DFT results

When CoPd4 intermetallic (#139) is calculated with DFT (r2SCAN), the unit cell volume is 142.3 Å³, the number of atoms in the cell is 10 and the volume per atom is 14.23 Å³.
We ran AM05 on barium cadmium germanide (Ba2Cd3Ge) (#166) and found that its unit-cell volume (hexagonal axes, Z = 3) is 492.8 Å³.
When GaAl2Sb2As (#44) is calculated with DFT (LDA), the cell volume is 316.3 Å³ and the number of formula units Z is 2.
We ran MACE-MPA-0 (machine-learned potential) on Sm6O6TeS2 (P-31m) and found that its cell volume V is 283.5 Å³ and its number of atoms in the cell is 15.